First-principles data

Sc₂O₂S in P3̄m1, conduction electrons by r2SCAN with spin–orbit coupling → Seebeck coefficient α for a doping density of 1e+18/cm³ at 900 K -675 μV/K, Seebeck coefficient α for a doping density of 1e+19/cm³ at 900 K -477 μV/K, Seebeck coefficient α for a doping density of 1e+20/cm³ at 900 K -282 μV/K, Seebeck coefficient α for a doping density of 1e+21/cm³ at 900 K -112 μV/K
RhTlCs₂Br₆ in Fm3̄m by r2SCAN+rVV10 → ⟨q_Bader⟩(Cs) 0.86 e, ⟨q_Bader⟩(Tl) 0.73 e, ⟨q_Bader⟩(Rh) 0.71 e, ⟨q_Bader⟩(Br) -0.53 e
Rh₂Ni₁₃ in P1̄ by DFT (r2SCAN) → magnetic moment per atom 0.8 Bohr magnetons per atom
In₀.₂₅Sc₀.₇₅TaO₄ in P2/c, random substitutional alloy by DFT (r2SCAN) → mixing energy 2.0 meV/atom, regular-solution interaction parameter 0.065 eV per shared site, ρ 7.23 g/cm^3, relative excess volume V^E/V_Vegard 0.0 %
SnAl₃Y₂ in Pmm2 by DFT (r2SCAN) → average atomic basin volume of yttrium from Bader analysis 17.6 Å^3, average atomic basin volume of aluminum from Bader analysis 21.7 Å^3, average atomic basin volume of tin from Bader analysis 37.4 Å^3
LiZn(CO₃)(OH) in Pmn2₁, substitutional N on the O site, 2a site at (0, 0.15, 0.2) by r2SCAN with HSE06 band edges (remark: further charges may be stable) → number of unpaired electrons (q = 0) 1, number of unpaired electrons (q = -1) 0.00
Ga₂TeS₄ in I4/m by r2SCAN with spin–orbit coupling → spin splitting of the valence band 0.00 meV, linear-in-k valence-band spin-splitting parameter 0.00 eV Å, conduction-band spin splitting Δc 0.00 meV, linear spin-splitting coefficient of the conduction band 0.00 eV Å
C₁₀H₁₀O₄ in P1̄ by r2SCAN+rVV10 → E_form -0.2 eV atom⁻¹
Ga₂RaSiSe₆ in P1 by r2SCAN+rVV10 → V/N 27 A^3/atom
GaAl2Sb3 in P3m1 by hybrid DFT (HSE06) → computed direct gap Eg,dir 1.320 eV
TaSrO₂N in Cc by DFT (r2SCAN) → modulus of elasticity in shear 81.2 GPa, Young's modulus E 208 GPa, Poisson ratio (ν) 0.28, ρ 7.94 g/cm^3, B 153 GPa, AU 1.9
YPt2AlSi in P4/nmm by DFT (r2SCAN) → elastic modulus c11 204 GPa, elastic modulus c12 104 GPa, elastic modulus c13 139 GPa, elastic modulus c33 219 GPa, elastic modulus c44 63.9 GPa, elastic modulus c66 10.5 GPa
MoSc₂O₆ in P2/c, interstitial F by the study of a defect (r2SCAN, against HSE06's band edges) → formation energy of the defect with the Fermi level at mid-gap, under growth conditions that favour it 2.38 eV, formation energy of interstitial F at mid-gap, referenced to elemental F -0.76 eV
CrZnRbCl₆ in P312 by r2SCAN+U+rVV10 → valence-band effective DOS at 300 K 5.5e+20 cm⁻³, separation of the two highest valence bands in the VBM spin channel 0.00 eV, energy separation between the spin-up and spin-down valence-band maxima 0.20 eV
AuPd₂Mg₃La₃ in P6̄2m by DFT (r2SCAN) → principal EFG component Vzz at the La site 3.80 ×10²¹ V/m², asymmetry parameter of the electric field gradient at La 0.68, La NQCC (absolute value) 18.9 MHz, frequency of the uppermost La NQR line 3.86 MHz, principal EFG component Vzz at the Mg site 0.61 ×10²¹ V/m², asymmetry parameter of the electric field gradient at Mg 0.52
PtCuSbO₆ in C2/c by r2SCAN+U → E_above_hull 99 meV/atom, ρ 7.77 g/cm^3, formation energy per atom including spin-orbit coupling -0.972 eV atom⁻¹
RuIn3 in P42/mnm, (111) surface, ending in half a plane of In over In, from the bulk band edges by DFT (r2SCAN) → valence band maximum below the vacuum level 4.3 eV
CeSrP₂ in R3̄m by r2SCAN+rVV10 → electron effective mass m* 26.00 mₑ
BaGeB₂Se₆ in P1, at T = 300 K by DFT (r2SCAN) → κL along a in a single 100 nm grain 1.4 W/(m·K), b-axis lattice thermal conductivity of a single 100 nm grain 1.3 W/(m·K), grain-interior phonon thermal conductivity parallel to c at 100 nm grain size 1.2 W/(m·K)
VTiY₂O₆ in P2₁/c, at T = 600 K by r2SCAN+U → upper cut-off frequency enclosing 50% of the integrated spectral thermal conductivity κ(ω) 64 cm⁻¹, upper cut-off frequency enclosing 90% of the integrated spectral thermal conductivity κ(ω) 249 cm⁻¹
Zn₄Au₅ in Immm by DFT (r2SCAN) → nearest-neighbour bond length d(Au–Zn) 2.69 Å
Zr₂Sc₆N in C2/c, (110) surface plane, terminated by Sc over Sc and Zr by DFT (r2SCAN) → workfunction 3.1 eV
ZnNa₂Si₂O₆ in C2/c, (110) surface plane by DFT (r2SCAN) → surface energy σ 0.9 J m-2
Ti3Pd3Ge2Si in P-62m by hybrid DFT (HSE06) → computed E_gap 0.0 eV
AuLiF₄ in C2/c by DFT (r2SCAN) → average atomic basin volume of lithium from Bader analysis 3.0 Å^3, average atomic basin volume of gold from Bader analysis 17.4 Å^3, average atomic basin volume of fluorine from Bader analysis 14.1 Å^3
Sn₃FeCu₂S₈ in R3̄m, at T = 300 K by DFT (r2SCAN) → κph ∥ a 4.1 W/(m·K), lattice thermal conductivity κl in the b direction 4.1 W/(m·K), LTC along the c-axis 2.3 W/(m·K)
MoO₃ in P4/nmm, conduction electrons by r2SCAN with spin–orbit coupling (remark: The undoped crystal's own electrons and holes change the coefficient by 10 μV/K or more up to 10¹⁹ per cm³ at 300 K, up to 10²⁰ at 600 K and up to 10²⁰ at 900 K, and the second set's often at heavier doping and lower temperature too. Those values hang on the gap, and on giving electrons and holes the same relaxation time. r2SCAN usually makes a gap too narrow. HSE06 gives these bands a gap of 0.82 eV) → Seebeck coefficient α for a doping density of 1e+18/cm³ at 900 K -100 μV/K, Seebeck coefficient α for a doping density of 1e+19/cm³ at 900 K -102 μV/K, Seebeck coefficient α for a doping density of 1e+20/cm³ at 900 K -113 μV/K, Seebeck coefficient α for a doping density of 1e+21/cm³ at 900 K -40 μV/K
NaSbO₂ in C2/c by DFT (PBEsol) (remark: doubtful: it relaxed to a cell whose proportions differ from the given one's by over 8%) → softest optical mode frequency at q = 0 (negative if unstable) 69.65 cm⁻¹, orientationally averaged electronic relative permittivity εr,∞ 4.683, polarization-averaged long-wavelength refractive index 2.164
LiNbO3-type ZnSnO3 in R3c, interstitial O by r2SCAN with HSE06 band edges → number of unpaired electrons (q = +1) 1, number of unpaired electrons (q = 0) 0.00, number of unpaired electrons (q = -2) 0.00
Rh₅TiP in P4/mmm by DFT (r2SCAN) → ⟨q_Bader⟩(Ti) 1.58 e, ⟨q_Bader⟩(Rh) -0.31 e, ⟨q_Bader⟩(P) -0.02 e
BiPd6O8 in Fm-3m by DFT (r2SCAN) → modulus of elasticity in shear 40.8 GPa, Young's modulus E 113 GPa, Poisson ratio (ν) 0.38, ρ 7.23 g/cm^3, B 155 GPa, AU 0.08
body-centered tetragonal In(001)/rock-salt MgO(100) interface by r2SCAN+rVV10 (remark: this method failed a lab check: work of separation) → work of separation W_sep 0.415 J m-2